{"formula": "Cu2Cd0.25Fe0.75GeSe4", "sg": "I-42m", "case": "random alloy", "xc": "r²SCAN", "mixing energy [meV/atom]": 2.0, "interaction parameter [eV per shared site]": 0.086, "density [g/cm³]": 5.53, "volume above Vegard's law [%]": -0.1}
{"formula": "Ag2ReCl7", "sg": "C2/c", "xc": "r²SCAN+rVV10", "mean Bader basin volume (Ag) [Å³]": 20.5, "mean Bader basin volume (Re) [Å³]": 12.8, "mean Bader basin volume (Cl) [Å³]": 27.5}